Computed values

[Boltzmann equation in PET-MAD, on a structure that the potential relaxed and DFT didn't] RbSbAs [C2/m, monoclinic], temperature: 300: orientationally averaged κph at T = 300 K from the BTE with MLIP force constants = 1.10 W/(m·K), highest principal lattice thermal conductivity at 300 K from the Peierls–Boltzmann equation with a machine-learned force field = 1.99 W/(m·K), κL along the lowest-κ direction at 300 K (MLIP, BTE) = 0.63 W/(m·K), MLIP-based Boltzmann-transport lattice thermal conductivity anisotropy (highest/lowest direction) at 300 K = 3.16, Tr(κL)/3 of the isotope-pure crystal at 300 K from the phonon Boltzmann equation with an ML interatomic potential = 1.10 W/(m·K), average phonon linewidth-to-frequency ratio at 300 K from the Boltzmann transport equation with a machine-learned interatomic potential = 2.40 %
[Boltzmann equation in PET-MAD, on a structure that the potential relaxed and DFT didn't] AgCd2InS4 [I-42m], temperature: 300: orientationally averaged κph at T = 300 K from the BTE with MLIP force constants = 1.16 W/(m·K), highest principal lattice thermal conductivity at 300 K from the Peierls–Boltzmann equation with a machine-learned force field = 1.18 W/(m·K), κL along the lowest-κ direction at 300 K (MLIP, BTE) = 1.15 W/(m·K), MLIP-based Boltzmann-transport lattice thermal conductivity anisotropy (highest/lowest direction) at 300 K = 1.03, Tr(κL)/3 of the isotope-pure crystal at 300 K from the phonon Boltzmann equation with an ML interatomic potential = 1.17 W/(m·K), average phonon linewidth-to-frequency ratio at 300 K from the Boltzmann transport equation with a machine-learned interatomic potential = 3.24 %
[Boltzmann equation in PET-OMat, on a structure that the potential relaxed and DFT didn't] chromous sulfide [P4_2/mmc, tetragonal], temperature: 300: orientationally averaged κph at T = 300 K from the BTE with MLIP force constants = 17.98 W/(m·K), highest principal lattice thermal conductivity at 300 K from the Peierls–Boltzmann equation with a machine-learned force field = 21.48 W/(m·K), κL along the lowest-κ direction at 300 K (MLIP, BTE) = 10.97 W/(m·K), MLIP-based Boltzmann-transport lattice thermal conductivity anisotropy (highest/lowest direction) at 300 K = 1.96, Tr(κL)/3 of the isotope-pure crystal at 300 K from the phonon Boltzmann equation with an ML interatomic potential = 18.19 W/(m·K), average phonon linewidth-to-frequency ratio at 300 K from the Boltzmann transport equation with a machine-learned interatomic potential = 0.86 %
[Boltzmann equation in PET-MAD, on a structure that the potential relaxed and DFT didn't] magnesium silicon nitride [Pna2_1, orthorhombic], temperature: 300: orientationally averaged κph at T = 300 K from the BTE with MLIP force constants = 50.17 W/(m·K), highest principal lattice thermal conductivity at 300 K from the Peierls–Boltzmann equation with a machine-learned force field = 51.86 W/(m·K), κL along the lowest-κ direction at 300 K (MLIP, BTE) = 47.51 W/(m·K), MLIP-based Boltzmann-transport lattice thermal conductivity anisotropy (highest/lowest direction) at 300 K = 1.09, Tr(κL)/3 of the isotope-pure crystal at 300 K from the phonon Boltzmann equation with an ML interatomic potential = 52.26 W/(m·K), average phonon linewidth-to-frequency ratio at 300 K from the Boltzmann transport equation with a machine-learned interatomic potential = 0.46 %
[Boltzmann equation in PET-OMAD, on a structure that the potential relaxed and DFT didn't] beta-gold monoselenide [C2/m, monoclinic], temperature: 300 (remark: without scattering by electrons): orientationally averaged κph at T = 300 K from the BTE with MLIP force constants = 4.09 W/(m·K), highest principal lattice thermal conductivity at 300 K from the Peierls–Boltzmann equation with a machine-learned force field = 7.06 W/(m·K), κL along the lowest-κ direction at 300 K (MLIP, BTE) = 1.26 W/(m·K), MLIP-based Boltzmann-transport lattice thermal conductivity anisotropy (highest/lowest direction) at 300 K = 5.60, Tr(κL)/3 of the isotope-pure crystal at 300 K from the phonon Boltzmann equation with an ML interatomic potential = 4.15 W/(m·K), κ_lat (a axis, 300 K, MLIP-BTE) = 1.43 W/(m·K)
[Boltzmann equation in PET-MAD, on a structure that the potential relaxed and DFT didn't] MgZn3N2I2 [Pbca], temperature: 300: orientationally averaged κph at T = 300 K from the BTE with MLIP force constants = 0.93 W/(m·K), highest principal lattice thermal conductivity at 300 K from the Peierls–Boltzmann equation with a machine-learned force field = 1.27 W/(m·K), κL along the lowest-κ direction at 300 K (MLIP, BTE) = 0.67 W/(m·K), MLIP-based Boltzmann-transport lattice thermal conductivity anisotropy (highest/lowest direction) at 300 K = 1.89, Tr(κL)/3 of the isotope-pure crystal at 300 K from the phonon Boltzmann equation with an ML interatomic potential = 0.96 W/(m·K), average phonon linewidth-to-frequency ratio at 300 K from the Boltzmann transport equation with a machine-learned interatomic potential = 6.33 %
[Boltzmann equation in PET-MAD, on a structure that the potential relaxed and DFT didn't] HgCd2ZnSe4 [P-4m2, tetragonal], temperature: 300: orientationally averaged κph at T = 300 K from the BTE with MLIP force constants = 1.22 W/(m·K), highest principal lattice thermal conductivity at 300 K from the Peierls–Boltzmann equation with a machine-learned force field = 1.44 W/(m·K), κL along the lowest-κ direction at 300 K (MLIP, BTE) = 0.79 W/(m·K), MLIP-based Boltzmann-transport lattice thermal conductivity anisotropy (highest/lowest direction) at 300 K = 1.83, Tr(κL)/3 of the isotope-pure crystal at 300 K from the phonon Boltzmann equation with an ML interatomic potential = 1.24 W/(m·K), average phonon linewidth-to-frequency ratio at 300 K from the Boltzmann transport equation with a machine-learned interatomic potential = 4.34 %